Computed values

At the DFT-PBEsol level, ordered Cd0.75Hg0.25S (space group Pm-3m, No. 221) shows a unit-cell volume (8 atoms) of 159.3 Å³.
At the DFT (r2SCAN) level, Hf2Ni (space group I4/mcm) shows a unit-cell volume of 211.6 Å³ and a number of atoms in the cell of 12.